Mo-Cr-Fe compound Mo<sub>2</sub>Cr<sub>3</sub>Fe (R-3m), +1.5% [11-20] uniaxial strain; DFT-PBEsol; softest optical mode frequency at q = 0 (negative if unstable) 125.2 cm^-1
B2 Ba1 O13 S3 (Pnma); r2SCAN shifted to the HSE06 gap; direct absorption edge (α = 1 μm⁻¹) 9.07 eV; calculated absorption onset energy minus bandgap 0.60 eV; direct absorption edge (α = 10 μm⁻¹) 9.48 eV; optical absorption coefficient for vertical transitions at a wavelength of 589 nm 0.00 per μm; maximum theoretical PV efficiency for a 0.5-micrometer-thick absorber (direct absorption only) 0.0 %
RbSc2Cl7 (Cmmm), -1.5% biaxial strain in the (001) plane; TASK; calculated bandgap 3.46 eV
titanium oxide (Ti<sub>3</sub>O) (P-31c), Ti 2p core electrons, reference: titanium, in space group 194; DFT (r2SCAN); core-level binding energy referenced to the Fermi level 453.94 eV; binding energy shift ΔE<sub>B</sub> 0.14 eV; initial-state shift 0.09 eV; BE shift due to core-hole screening 0.05 eV
Ba3Zr2TiO9 (P-3m1); hybrid DFT (HSE06); formation energy from the elements -3.35 eV per atom
Hg3 S2 Se4 Zn3(100) (Fdd2); r2SCAN+rVV10; surface formation energy 0.44 J m⁻²
potassium copper hafnium telluride (K<sub>2</sub>Cu<sub>2</sub>HfTe<sub>4</sub>) (P4<sub>2</sub>/mcm); hybrid DFT (HSE06); calculated bandgap 1.96 eV
Sr-Ag-Al compound SrAg<sub>2</sub>Al<sub>3</sub> (P6/mmm); DFT (LDA); softest optical mode frequency at q = 0 (negative if unstable) 99.37 cm^-1
magnesium titanium nitride (MgTi<sub>4</sub>N<sub>5</sub>) (Immm); r2SCAN+DMFT at 600 K with a fixed double counting, paramagnetic; paramagnetic DMFT band gap 0.0 eV; m*/m<sub>band</sub> (DMFT) 1.20; DMFT-calculated electronic heat capacity coefficient per f.u. 7.9 mJ/(mol K²); largest equal-time local moment along one axis in DMFT 1.41 Bohr magnetons; maximum persistent local moment μ<sub>loc</sub> (one Cartesian component, paramagnetic DMFT) 0.10 Bohr magnetons
Fm-3m TiN(100) on R-3m Ba2PCl(10-14); r2SCAN+rVV10 (remark: this method failed a lab check: work of separation); work of separation per unit area 0.741 J m⁻²
C<sub>26</sub>H<sub>6</sub>F<sub>4</sub>N<sub>4</sub>S<sub>4</sub> (P-1); hybrid DFT (HSE06); calculated bandgap 0.70 eV
titanium tantalum niobium sulfide (TiTa<sub>2</sub>Nb<sub>2</sub>S<sub>8</sub>) (P-6m2), double counting: fixed, bands: pbesol, kelvin: 600; PBEsol+DMFT at 600 K with a fixed double counting; magnetic-ion PDOS normalized to the total DOS at the poorer DMFT gap edge (0 when the gap is absent or determined by a wide band) 0.00 %
Ti2NbAl3 (Cmmm); DFT (r2SCAN); formation energy from the elements -0.44 eV per atom
gallium arsenide (GaAs), Si–vacancy complex (Si<sub>As</sub>–V<sub>Ga</sub>); hybrid DFT (HSE06) (remark: Si_As–v_Ga can rearrange into a lower defect; v_Ga can rearrange into a lower defect); E<sub>bind</sub> (Si<sub>As</sub><sup>-1</sup> + V<sub>Ga</sub><sup>-1</sup> ⇌ (Si<sub>As</sub>–V<sub>Ga</sub>)<sup>-2</sup>, energy cost of separating the pair) 0.36 eV; E<sub>bind</sub> (Si<sub>As</sub><sup>-1</sup> + V<sub>Ga</sub><sup>-2</sup> ⇌ (Si<sub>As</sub>–V<sub>Ga</sub>)<sup>-3</sup>, energy cost of separating the pair) -0.31 eV
GaN(110) (F-43m)/BaSi<sub>2</sub>O<sub>5</sub>(100) (Pnma) junction; r2SCAN+rVV10; work of separation per unit area 0.93 J m⁻²; shortest interatomic distance across the interface 2.02 Å; interface dipole barrier 2.97 eV
Mn-Ni-Cu compound MnNiCu<sub>2</sub> (I4/mmm); DFT (r2SCAN); Mn-3d N(E<sub>F</sub>) per eV per Mn atom 0.24; Ni-3d N(E<sub>F</sub>) per eV per Ni atom 0.42; Cu-3d N(E<sub>F</sub>) per eV per Cu atom 0.11
Mn-Rh compound Mn<sub>5</sub>Rh (Cmmm); DFT (r2SCAN); abs. cross section per particle volume (small sphere in water, 400–700 nm) 11 μm²/μm³; abs. cross section per particle volume (small sphere in water, 700–1350 nm) 4.1 μm²/μm³
calcium tin vanadium oxide (Ca<sub>2</sub>SnVO<sub>6</sub>) (P2<sub>1</sub>/c); r2SCAN+U; elastic constant C<sub>11</sub> 283 GPa; elastic constant C<sub>12</sub> 132 GPa; elastic constant C<sub>13</sub> 111 GPa; elastic constant C<sub>22</sub> 300 GPa; elastic constant C<sub>23</sub> 107 GPa; elastic constant C<sub>33</sub> 305 GPa
YMnAl3 (Pnma); DFT (r2SCAN); ω<sub>p</sub> 3.00 eV; v<sub>F</sub>,rms 3.85 ×10⁵ m/s; product of resistivity and mean free path 23.3 ×10⁻¹⁶ Ω m²; minimum plasma frequency 1.97 eV; largest intraband plasma frequency 3.86 eV; ρλ along the most favorable axis 15.3 ×10⁻¹⁶ Ω m²
Ba1 La1 N1 Se1 (Pca2<sub>1</sub>); DFT (r2SCAN); volume 30.4 Å³ per atom
F8 Rb2 Te1 (Imm2); DFT (r2SCAN); formation energy from the elements -2.47 eV per atom
Mg2 S1 Te1 (I-42d); hybrid DFT (HSE06); calculated bandgap 3.35 eV
Se in place of N at the interface of Al0.25Ga0.75N on GaN(0001), 2.85×10¹⁴ per cm²; hybrid DFT (HSE06); impurity segregation energy (interface minus bulk GaN) -0.01 eV; impurity segregation energy (interface minus bulk Al<sub>0.25</sub>Ga<sub>0.75</sub>N) -0.14 eV; site-energy difference ΔE (Al<sub>0.25</sub>Ga<sub>0.75</sub>N interior − GaN interior) 0.13 eV
lead copper neptunium oxide (Pb<sub>2</sub>CuNpO<sub>8</sub>) (C2/m); DFT (r2SCAN); formation energy from the elements -1.56 eV per atom